Calculated properties

TiHf2N3 (I4/mmm), temperature: 3500, phases: both | r²SCAN | enthalpy of fusion at 3500 K from ab initio molecular dynamics: 349.8 kJ/mol | AIMD relative volume change from crystal to melt at 3500 K: 25.6 % | AIMD melt density at 3500 K: 7.95 g/cm^3 | N(E_F) (liquid, 3500 K, AIMD): 0.46 per eV and atom | crystal volume V at T = 3500 K from ab initio MD: 12.38 Å^3/atom